Zr2CN in R-3m / r2SCAN, for its lowest face / γ_s: 1.60 J m-2 / work function: 2.75 eV
K2AgPbBr6 in #14 / r2SCAN+rVV10 / V_zz(Pb): 2.88 ×10²¹ V/m² / Pb quadrupolar asymmetry parameter η_Q: 0.35
NbVO4 in #13, evaluated at temperature T = 300 K / r2SCAN+U / lattice thermal conductivity κ_L: 11 W/m-K / κ_lat without phonon-isotope scattering: 11 W/m-K / polycrystalline lattice thermal conductivity (100 nm grain size): 7.3 W/m-K / phonon thermal diffusivity D_ph: 3.8 mm²/s / C_V: 2.84 MJ/(m³ K) / heat-capacity-weighted anharmonic linewidth (% of frequency): 1.7
orthorhombic gold(III) oxide (010) with a cubic strontium titanate (110) overlayer / r2SCAN+rVV10 / W_sep: 2.17 J m-2 / shortest interfacial contact distance: 1.99 angstrom / interfacial dipole: -0.680 eV
Hf3Cu in #123 / AM05 / ΔE_f: -0.08 eV per atom
Zr6O in #162 / r2SCAN meta-GGA / unscreened Drude plasma energy: 2.87 eV / minimum principal-axis bare plasma energy ħω_p,min: 2.37 eV / lowest volume plasmon energy E_p: 9.42 eV / localised surface plasmon Q factor (−ε_1/ε_2) for 633 nm light: 0.06 / α_s (opaque sample): 41 % / daylight transmission at 10 nm thickness: 18 %
Hg3Zn2Te5 in I-4m2, -1.2% uniaxial strain along [001] / r2SCAN meta-GGA / softest optical mode frequency at q = 0 (negative if unstable): 16.72 1/cm
La2Ge2Si in #12 / r2SCAN meta-GGA / mean imaginary part of the interband dielectric function from 800 to 2500 nm: 31
1L MoSi2N4/antimony(0001) interface / r2SCAN+rVV10 / rigid work of separation: 0.242 J m-2 / interfacial separation d_int: 3.558 angstrom / WF of the contact: 4.291 eV / change in vacuum level upon adsorption of the 2D material: -0.208 eV
CoNiPd3 in #11 / r2SCAN meta-GGA / magnetic moment: 0.78 μB/atom
Mn3ClF5 in #65 / r2SCAN+U / maximum local moment m_max: 4.30 μ_B / saturation magnetization: 0.00 T / FM stabilisation energy against the most favourable competing order: -20 meV per magnetic atom
Pnnm RuSb2(010) on Fm-3m Rb2PtCl6(100), fit 4 / r2SCAN+rVV10 with HSE06 band edges / valence band lineup (film measured from the substrate): 2.03 eV / conduction band lineup (film measured from the substrate): -0.462 eV